DFT results

Task: estimate the r2SCAN result for Cs₄TlCa₃F₁₂ (Im-3m).
Answer: magnetic moment 0.00 μB/formula unit